DFT results

Formula, Space group, Method, Remark, Magnetic moment [μB/formula unit]
NbMoSeTe3, "P3m1, No. 156", DFT (r2SCAN), another spin order may be lower, 0.84
Li5Fe2Al3O10, "C2/m, No. 12", r2SCAN+U, -, 0.00
MnFeB2, Amm2, WC, -, 3.44
CaGa2SiO6, P21/c, DFT (r2SCAN), -, 0.00
MgBe10C4N2, R-3m, DFT (r2SCAN), -, 0.00
Ca2Co2B2P4O16(OH)2·4H2O, P-1, r2SCAN+U, -, 3.00
NdBi2O4Cl, P4/mmm, r2SCAN+rVV10, 4f moments left out, 0.00
Sr3Au, Cmcm, DFT (r2SCAN), -, 0.00
BeCN2, "I-4m2, No. 119", DFT (r2SCAN), -, 0.00
PtGaSi, "Cmce, No. 64", DFT (r2SCAN), -, 0.00
wurtzite-stannite Cu2CdSiSe4, -, DFT-PBEsol, -, 0.00
CoNiCu3, "Imm2, No. 44", DFT (LDA), another spin order may be lower, 1.77
Mn3Ni9In3Al, "Pm-3m, No. 221", DFT (r2SCAN), -, 15.49
NaAlGeO4, I-4, DFT (r2SCAN), -, 0.00
RbNaCuBr4, I-4m2, revPBE, doubtful: the smearing may have much effect on the result, 0.00
half-Heusler TiNiSb, -, DFT-PBEsol, -, 0.00
CuMnO2, C2/m, revPBE+D3, in its own antiferromagnetic order, 0.00
Sr3La2Te10, "I4/mmm, No. 139", rev-vdW-DF2, -, 0.00
Mg3Cu3Ga8, "Immm, No. 71", DFT (r2SCAN), -, 0.00
MnTiO4, "P2_1/c, No. 14", r2SCAN+U, -, 0.00
MoFe2Ni, I-4m2, DFT (r2SCAN), -, 3.7
Ac2AgNiO6, "P2_1/c, No. 14", r2SCAN+U, -, 0.00
tetragonal perovskite SrRuO3, "I4/mcm, No. 140", DFT (LDA), -, 1.42
CuSe3Br, "Pmna, No. 53", HSE06+D3, -, 0.00
PbMnO3, Fd-3m, r2SCAN+rVV10, -, 2.66
Fe2Co21B6, "Fm-3m, No. 225", DFT-PBE, -, 29.35
Li12Zn7CrSi4O24, "Pm, No. 6", DFT (r2SCAN), -, 0.00
C20H32CoN10O8, "P-1, No. 2", r2SCAN+rVV10, -, 3.00
Li2Sr6Cd, Fmmm, DFT (r2SCAN), -, 0.00
NpGa4, "Imma, No. 74", DFT (r2SCAN), -, 0.00
Li2Mn2OTe2, "P2_1/m, No. 11", DFT (r2SCAN), -, 0.00
Cu2MgSiTeSe3, "Pmn2_1, No. 31", r2SCAN+rVV10, -, 0.00